{"compound": "Li4Zn3", "space_group": "I4/mmm", "method": "r²SCAN", "volume of the unit cell (Z = 2) [Å³]": 214.6}
{"compound": "K₂AuBr₃Cl", "space_group": "Amm2", "method": "GGA-PBEsol", "volume of the unit cell (14 atoms) [Å³]": 448.1}
{"compound": "LiZnCl₃", "space_group": "C2/m", "method": "MACE-MPA-0+D3(BJ) (machine-learned potential)", "volume of the unit cell (20 atoms) [Å³]": 455.0, "volume per atom [Å³]": 22.75}
{"compound": "La₂InSi₂", "space_group": "Pbam", "method": "r²SCAN", "volume of the unit cell (20 atoms) [Å³]": 512.8, "volume per atom [Å³]": 25.64}
{"compound": "zinc blende titanium carbide", "method": "RPBE", "volume of the unit cell [Å³]": 108.2, "number of formula units Z": 4}
{"compound": "Ca₅VN₅", "space_group": "Pbcm", "method": "r²SCAN", "volume of the unit cell [Å³]": 671.4, "number of formula units Z": 4}
{"compound": "AgCu2I3", "space_group": "Imm2", "method": "r²SCAN+rVV10", "volume of the unit cell [Å³]": 348.8, "number of formula units Z": 2, "volume per atom [Å³]": 29.07}
{"compound": "BaAu₂F₁₂", "space_group": "P4̄m2", "method": "r²SCAN+D3(BJ)", "volume of the unit cell (15 atoms) [Å³]": 252.9}
{"compound": "VAl2", "space_group": "I4/mmm", "method": "r²SCAN+D3(BJ)", "remark": "not the ground state", "volume of the unit cell [Å³]": 86.12, "number of formula units Z": 2}
{"compound": "ScPdAuSn", "space_group": "F-43m", "method": "HSE12s+SOC", "volume of the unit cell (16 atoms) [Å³]": 293.6, "volume per atom [Å³]": 18.35}
{"compound": "CoVO₄", "space_group": "Cmcm", "method": "r²SCAN+U", "volume of the unit cell [Å³]": 255.4, "number of atoms in the cell": 24}
{"compound": "Nb2PdSi2", "space_group": "Immm", "method": "r²SCAN+SOC", "volume of the unit cell (10 atoms) [Å³]": 152.1, "volume per atom [Å³]": 15.21}